First-principles data

* CdGa4ON4 (space group P63mc, No. 186): DD-r2SCANH with spin-orbit coupling excess of the least direct gap over the band gap by DD-r2SCANH 0.00 eV
* Sr3Pb2MgO8 (space group Pm, No. 6): DD-r2SCANH with spin-orbit coupling excess of the least direct gap over the band gap by DD-r2SCANH 0.15 eV
* Cu3PSe2S2 (space group Pmn21, No. 31): DD-r2SCANH with spin-orbit coupling excess of the least direct gap over the band gap by DD-r2SCANH 0.00 eV
* Mg3TeSe2 (space group P-3m1): DD-r2SCANH with spin-orbit coupling excess of the least direct gap over the band gap by DD-r2SCANH 0.99 eV
* Ag3Pb2Cl7 (space group Cmc21, No. 36): DD-r2SCANH with spin-orbit coupling excess of the least direct gap over the band gap by DD-r2SCANH 0.06 eV
* elpasolite Cs2KInF6 (space group Fm-3m, No. 225): DD-r2SCANH with spin-orbit coupling excess of the least direct gap over the band gap by DD-r2SCANH 0.24 eV